First-principles data

Compound & Symmetry & Functional & Result \\
\hline
AuSn4Sb2 & C2/m & r2SCAN+rVV10 & D(E$_F$) with spin-orbit interaction 0.34 per eV per atom \\
Y4Sb2AsTe & P2/m & r2SCAN+rVV10 & D(E$_F$) with spin-orbit interaction 0.23 per eV per atom \\
Hf2ZrO & Pnna & r2SCAN & D(E$_F$) with spin-orbit interaction 0.42 per eV per atom; spin-orbit-corrected cohesive energy E$_{coh}$ 6.59 eV/atom \\
ScPd$_2$Au$_8$ & C2/m & r2SCAN & D(E$_F$) with spin-orbit interaction 0.39 per eV per atom \\
CrPt6Sn & P4/mmm & r2SCAN & D(E$_F$) with spin-orbit interaction 0.98 per eV per atom \\
B2 MnHg & - & r2SCAN & D(E$_F$) with spin-orbit interaction 0.40 per eV per atom \\
V$_6$WRh & Cmmm & r2SCAN & D(E$_F$) with spin-orbit interaction 0.79 per eV per atom; spin-orbit-corrected cohesive energy E$_{coh}$ 5.28 eV/atom \\
Sr$_3$Au$_4$In$_2$ & C2/m & r2SCAN & D(E$_F$) with spin-orbit interaction 0.55 per eV per atom \\
ZrCuAu & P$\bar{6}$m2 & r2SCAN & D(E$_F$) with spin-orbit interaction 0.58 per eV per atom \\
Ru$_2$Rh$_3$Pt$_4$ & C2/m & r2SCAN & D(E$_F$) with spin-orbit interaction 1.18 per eV per atom; spin-orbit-corrected cohesive energy E$_{coh}$ 5.43 eV/atom \\
Y$_4$SnTe$_2$S & Imma & r2SCAN+rVV10 & D(E$_F$) with spin-orbit interaction 0.38 per eV per atom \\
Zr3CoIr & C2/m & r2SCAN & D(E$_F$) with spin-orbit interaction 0.88 per eV per atom; spin-orbit-corrected cohesive energy E$_{coh}$ 6.00 eV/atom \\